Simulation summary

m-hafnium dioxide, substitutional zirconium impurity at the hafnium site neighboring a substitutional zirconium impurity at the hafnium site (ZrHf–ZrHf)
functional: DFT-HSE06
total magnetic moment in charge state 0: 0 μ_B
total magnetic moment in charge state -1: 1 μ_B